First-principles data

| Formula | Space group | Theory | Volume of the unit cell [Å³] | Number of atoms in the cell |
|---|---|---|---|---|
| AgAu2InBi2 | P-4m2 | WC | 151.6 | 6 |
| Ba2Pb2ZrNb3O12 | I4mm, no. 107 | PBEsol | 545.2 | 40 |